{"formula": "SrCoGa4(001) slab", "sg": "Pmma", "case": "Sr-terminated, with 2 Ga beneath", "xc": "DFT (r2SCAN)", "E_vac − EF [eV]": 2.68}
{"formula": "SmNiO3", "sg": "Pnma", "case": "(121) surface, ending in 4 O over O", "xc": "DFT (r2SCAN)", "E_vac − EF [eV]": 5.92}
{"formula": "Mn3Fe3Ga2(001) slab", "sg": "Pmmm", "case": "MnGa-terminated, with 2 Fe beneath", "xc": "DFT (r2SCAN)", "E_vac − EF [eV]": 4.58}
{"formula": "Zr2AlN(10-10) slab", "sg": "P63/mmc", "xc": "DFT (PBEsol)", "E_vac − EF [eV]": 3.72}
{"formula": "hcp Dy", "sg": "P63/mmc", "case": "(20-21) surface", "xc": "DFT (r2SCAN)", "E_vac − EF [eV]": 3.15, "experiment": "Dy (A3 (hcp), P63/mmc): work function = 3.09 eV (thermionic)"}
{"formula": "tetragonal BaNi2As2", "sg": "I4/mmm", "case": "(101) surface, ending in half a plane of Ba over Ni", "xc": "DFT (r2SCAN)", "E_vac − EF [eV]": 2.48}
{"formula": "Zn2GaCr3Te8(10-11) slab", "sg": "R-3m", "case": "terminated by half a plane of Cr, with Zn beneath", "xc": "r2SCAN+rVV10", "E_vac − EF [eV]": 4.76}
{"formula": "V3Ga2", "case": "slab cut parallel to the (100) plane, around 10 angstroms thick, outermost gallium swapped out for zinc", "xc": "DFT (PBEsol)", "E_vac − EF [eV]": 4.11}
{"formula": "YCo2Al10(111) slab", "sg": "Cmcm", "case": "Al-terminated, with Al, Al and Al beneath", "xc": "DFT (r2SCAN)", "E_vac − EF [eV]": 4.34}
{"formula": "AgCo2NiF8", "case": "(010) film, about 10 Å thick (on the ordered crystal's own axes), with H for the outermost F", "xc": "hybrid DFT (HSE06)", "E_vac − EF [eV]": 5.42}
{"formula": "GdMg2Cu(023) slab", "sg": "Cmcm", "xc": "DFT (r2SCAN)", "E_vac − EF [eV]": 3.43}
{"formula": "Nb2Mo(001) slab", "sg": "I4/mmm", "case": "thickness t = 14.6 Å", "xc": "hybrid DFT (HSE06)", "E_vac − EF [eV]": 3.79}